Calculations on BaScSbS (space group P4/nmm, tetragonal) with r²SCAN+rVV10 yield a conventional cell volume (8 atoms) of 229.0 Å³ and a volume per atom of 28.63 Å³.
Calculations on Sr$_{3}$VPO$_{8}$ (space group R3m, rhombohedral) with SevenNet-0 (machine-learned potential) yield a cell volume (hexagonal axes) of 545.5 Å³ and a number of atoms in the cell of 39.
With HSE06, we obtain for Sc5HfMn4 (space group P4/mmm) a volume of the conventional unit cell (10 atoms) of 214.3 Å³.
Calculations on Sr$_{2}$Ir$_{4}$Ge$_{3}$Sb (space group P$\bar{4}$m2, tetragonal) with r2SCAN yield a unit-cell volume of 195.7 Å³ and a number of formula units Z of 1.
With PET-MAD-S 1.6 (machine-learned potential), we obtain for GaAl$_{3}$N$_{3}$As (space group P3m1, trigonal) a unit cell volume (Z = 1) of 103.9 Å³.
With r²SCAN+U, we obtain for In$_{2}$CrO$_{3}$ (space group P6$_{3}$/mcm, hexagonal) a volume of the conventional unit cell of 171.2 Å³, a number of formula units Z of 2 and a volume per atom of 14.27 Å³.
With rev-vdW-DF2, we obtain for Sn$_{3}$CdO$_{4}$ (space group Cm, monoclinic) a cell volume (Z = 2) of 264.3 Å³ and a volume per atom of 16.52 Å³.
With r2SCAN, we obtain for Ta4W4CuHg (space group C2/m) a cell volume of 676.0 Å³, a number of atoms in the cell of 40 and a volume per atom of 16.90 Å³.
Calculations on antifluorite dimagnesium silicide with PBEsol yield a unit-cell volume (Z = 4) of 252.9 Å³ and a volume per atom of 21.08 Å³.
Calculations on Ag$_{3}$Pb$_{3}$AuSb (space group Pmm2, orthorhombic) with PBEsol yield a conventional cell volume of 190.1 Å³ and a number of formula units Z of 1.
Calculations on Mg$_{4}$SnGeSi$_{2}$N$_{8}$ (space group P1, triclinic) with PET-OMAD-S (machine-learned potential) yield a cell volume (16 atoms) of 187.6 Å³.
With MS-PBEl, we obtain for CuCdBi (space group F-43m) a volume of the conventional unit cell (12 atoms) of 268.1 Å³.
Calculations on Hf$_{2}$ZrTiO$_{8}$ (space group Cmmm, orthorhombic) with PBEsol yield a volume of the conventional unit cell of 286.7 Å³, a number of formula units Z of 2 and a volume per atom of 11.95 Å³.
With PET-MAD-S 1.6 (machine-learned potential), we obtain for ZnSiSe (space group P3m1) a volume of the unit cell of 54.58 Å³ and a number of atoms in the cell of 3.
Calculations on SnHfO4 (space group Cmmm) with PBEsol yield a unit cell volume (12 atoms) of 147.7 Å³.
With PBE, we obtain for Pb4SOSeTe (space group P2/m) a cell volume (Z = 1) of 225.3 Å³.
Calculations on FeMoN$_{2}$ (space group P6$_{3}$/mmc, hexagonal) with r2SCAN yield a unit cell volume of 77.68 Å³ and a number of formula units Z of 2.
Calculations on ScCdInO$_{4}$ (space group R3m, rhombohedral) with PET-MAD-S 1.6 (machine-learned potential) yield a cell volume V (hexagonal axes, 21 atoms) of 287.5 Å³.
Calculations on BaTi$_{2}$HfO$_{6}$ (space group P4/mmm, tetragonal) with MACE-MPA-0 (machine-learned potential) yield a unit cell volume (Z = 1) of 121.9 Å³ and a volume per atom of 12.19 Å³.
With PBEsol, we obtain for BaTi$_{2}$Ir$_{2}$ (space group I4/mmm, tetragonal) a unit cell volume (Z = 2) of 204.7 Å³.
Calculations on In$_{2}$SiCl$_{6}$ (space group Fm$\bar{3}$m, cubic) with r²SCAN+rVV10 yield a unit-cell volume (Z = 4) of 874.1 Å³.
Calculations on TiPt$_{4}$SSe$_{9}$ (space group P3m1, trigonal) with r²SCAN+rVV10 yield a cell volume (Z = 1) of 322.6 Å³ and a volume per atom of 21.51 Å³.
Calculations on LiH$_{3}$O$_{2}$ (space group C2/m, monoclinic) with r²SCAN+D3(BJ) yield a volume of the conventional unit cell of 171.4 Å³ and a number of formula units Z of 4.
With r²SCAN+rVV10, we obtain for BaYO2 (space group #194) a volume of the conventional unit cell (Z = 2) of 137.0 Å³ and a volume per atom of 17.12 Å³.
Calculations on Cu5NiSn3Sb3 (space group R3) with PET-OMat-S (machine-learned potential) yield a conventional cell volume (hexagonal axes, 36 atoms) of 688.9 Å³.
With PBEsol, we obtain for Fe$_{2}$CoNi (space group P4/mmm, tetragonal) a unit cell volume of 131.7 Å³ and a number of formula units Z of 3.
Calculations on tantalum(IV) selenide (space group P6$_{3}$/mmc, hexagonal) with PBE+D3(BJ) yield a unit-cell volume of 125.4 Å³, a number of formula units Z of 2 and a volume per atom of 20.90 Å³.
Calculations on Bi$_{17}$In$_{6}$SbO$_{36}$ (space group P1, triclinic) with r²SCANh yield a cell volume V of 990.0 Å³, a number of atoms in the cell of 60 and a volume per atom of 16.50 Å³.
Calculations on ScAgTe$_{2}$ (space group P$\bar{3}$m1, trigonal) with BEEF-vdW yield a unit cell volume (Z = 1) of 109.8 Å³.
Calculations on CsCuC$_{2}$ (space group P4$_{2}$/mmc, tetragonal) with r2SCAN yield a cell volume (Z = 2) of 223.9 Å³.
Calculations on K3RuO4 (space group P-1) with r2SCAN yield a unit cell volume (16 atoms) of 270.9 Å³ and a volume per atom of 16.93 Å³.
Calculations on Hf2ZrSiSe8 (space group P-42m) with HSE06 yield a cell volume of 268.6 Å³ and a number of atoms in the cell of 12.